With r2SCAN+U+rVV10, we obtain for CoKBr2F [P2_1/m, monoclinic] an enthalpy of formation of -1.65 eV per atom.
With DFT-r2SCAN, we obtain for austenitic GaFeNi2(100) (terminated by half a plane of FeGa over 2 Ni) a work function of 4.07 eV.
Calculations on AlB2-type MgB2 [P6/mmm, hexagonal] with vdW-DF3-opt2 yield a softest optical mode frequency at q = 0 (negative if unstable) of 334.9 1/cm.
With DFT-r2SCAN, we obtain for Cu7AgP16 [P1] a modulus of rigidity (G) of 52 GPa and an elastic modulus of 131 GPa.
With r2SCAN+D4, we obtain for MgCaS2 [P4/mmm, tetragonal] an enthalpy of formation of -2.04 eV per atom.
With DFT-HSE06, we obtain for Mg2BN2Cl [Pbca, orthorhombic] a calculated bandgap energy of 5.06 eV.
Calculations on YLi5S4(001) [P2/m, monoclinic] with DFT-r2SCAN yield a surface ionization potential (IP) of 4.63 eV.
With DFT (LDA), we obtain for Al2SbAs [P-6m2, hexagonal] (remark: doubtful: it includes the strain energy of another functional's geometry) an enthalpy of formation of -0.12 eV per atom.